crystal & space group & system & functional & remark & WF [eV] & lab value \\
\hline
AlCo4Mn3 & I4/mmm & (211) slab & r2SCAN meta-GGA & - & 4.04 & - \\
PtRu5 & P-62m & (10-10) slab, terminated by a half-occupied layer of RuPt, with 2 Ru beneath & r2SCAN meta-GGA & - & 4.82 & - \\
Nb3W & P4/mmm & (112) slab & r2SCAN meta-GGA & - & 4.18 & - \\
BBaPd4 & Pnma & (015) slab & r2SCAN meta-GGA & - & 3.32 & - \\
ScAgSn & P63mc & (10-10) surface, 15.8 Å film & DFT (PBEsol) & - & 4.65 & - \\
Al4LaY5 & P4/mmm & (110) slab, thickness t = 5.0 Å & HSE06 hybrid DFT & - & 2.96 & - \\
Al9Ni & P4/mmm & (105) slab, NSP calculation & r2SCAN meta-GGA & - & 4.21 & - \\
Ga2InSn & P4/nmm & (101) slab, thickness t = 8.2 Å & DFT (PBEsol) & - & 3.98 & - \\
TbPt3Zn2 & P63/mmc & (10-12) surface & r2SCAN meta-GGA & - & 3.65 & - \\
MnP-type platinum silicide & - & (101) slab & r2SCAN+rVV10 & - & 5.11 & PtSi (Pnma): work function = 4.97 eV \\
In5Sn6 & C2/m & (041) slab & RPBE & - & 3.81 & - \\
FeLiNbSi & F-43m & (110) slab, NSP calculation & r2SCAN meta-GGA & - & 3.36 & - \\
dichromium phosphide & P-62m & (0001) slab, Cr3P2-terminated, with Cr3P beneath & r2SCAN meta-GGA & - & 4.18 & - \\
AlO4W & Cmmm & (100) slab, thickness t = 15.9 Å & SCAN+rVV10 & doubtful & 7.24 & - \\
Pd2CuAl & I4/mmm & (213) surface & r2SCAN meta-GGA & - & 4.56 & - \\
GaMoTaTi & P4mm & (101) slab, terminated by a half-occupied layer of Mo, with Ti beneath & r2SCAN meta-GGA & - & 3.60 & - \\
AlCoFe2 & Immm & (010) slab & r2SCAN meta-GGA & - & 4.90 & - \\
tricobalt phosphide & P4/nmm & (100) slab & DFT (PBEsol) & - & 4.81 & - \\
Mg2Ir6B & Fm-3m & (100) surface & r2SCAN meta-GGA & - & 4.04 & - \\
AgCoTe4 & C2/m & (20-1) slab, Te-terminated, with Co beneath & r2SCAN+rVV10 & - & 5.12 & - \\
Bi3C2Sc6 & I4/mmm & (101) slab, thickness t = 13.0 Å & r2SCAN+SOC & - & 3.17 & - \\
Al2Si2Y & P-3m1 & (10-10) slab, terminated by a half-occupied layer of Y, with AlSi beneath & r2SCAN meta-GGA & - & 3.14 & - \\
TiNiGa & P-62m & (11-20) surface, ending in Ni (out of 3 Ni) over 2 Ga & r2SCAN meta-GGA & - & 4.51 & - \\
Zr2OsPtSb2 & P21/m & (100) surface & r2SCAN meta-GGA & - & 3.64 & - \\